First-principles data

We ran r2SCAN + SOC on Mg2Ni6N (Fm-3m) and found that its orbital moment of Ni for a-axis magnetisation is 0.006 μB.
We ran r2SCAN + SOC on Sc3Zr3FeSb2 (P-62m) and found that its m_orb(Sc) for M ∥ c is -0.002 μB and its orbital moment of Sc for a-axis magnetisation is -0.003 μB.